DFT results

TaBaS3 (Pm-3m) by DFT-r2SCAN -> volume of the conventional unit cell (5 atoms) 114.8 Å³, volume per atom 22.96 Å³